crystal  space group  case  functional  remark  result
C15H10KNO5  P21, no. 4  -  r2SCAN+rVV10  -  shear modulus 8.7 GPa; Young's modulus 23.3 GPa; Poisson ratio 0.33; density 1.74 g/cm³; hydrostatic bulk modulus 22.5 GPa; universal anisotropy index 1.6
K2Na4Be2O5  P42/mnm, no. 136  -  r²SCAN  -  nearest neighbours (Be–O) 1.55 Å; nearest neighbours (Na–O) 2.24 Å; nearest neighbours (K–O) 2.68 Å
SiSe  Cmc21, no. 36  2D form, 1L nanosheet  r2SCAN+D4  -  cleavage energy 0.23 J/m²
CdP4  P21/c, no. 14  -  r2SCAN + spin-orbit coupling  The undoped crystal's own electrons and holes change the coefficient by 10 μV/K or more up to 10¹⁹ per cm³ at 900 K, and the second set's often at heavier doping and lower temperature too. Those values hang on the gap, and on giving electrons and holes the same relaxation time. r2SCAN usually makes a gap too narrow. HSE06 gives these bands a gap of 1.03 eV  undoped Seebeck coefficient (300 K) 367 μV/K; undoped Seebeck coefficient (600 K) 186 μV/K; undoped Seebeck coefficient (900 K) 135 μV/K
V6CuCo  Pm-3  -  BEEF-vdW  doubtful: the average over energy may be far from the value at the Fermi level itself, and can even change the other way  density of states within about 0.2 eV of the Fermi level 1.141 states/eV per atom
Mg3B2N4  I213, no. 199  -  HSE06  -  computed least direct gap 4.96 eV; density 2.20 g/cm³; energy above competing phases 140 meV/atom
ScIn3S6  R-3  +1% biaxial strain in the (10-10) plane, other dimensions held  r²SCAN  -  mean electron effective mass 0.18 electron masses
a-Ge14Sb53Se33 (at.%)  -  -  r2SCAN with HSE06's shift  a learned potential made the glass; this method failed a lab check: Tauc gap, between like materials  computed Tauc gap 0.531 eV